DFT results

According to r2SCAN+D4, orthorhombic InAl$_3$O$_4$Cl$_4$ (Fmm2, no. 42) (remark: doubtful: it includes the strain energy of another functional's geometry) has a mixing enthalpy with respect to Pmmn InOCl and Pmmn AlOCl of 41.71 meV per atom.